[BLYP+SOC] VCu3 (P63/mmc) (remark: not the ground state): total spin moment per formula unit = 1.81 μB
[vdW-DF] tetragonal HfNbMn2 (P4/mmm): total spin moment per formula unit = 0.47 μB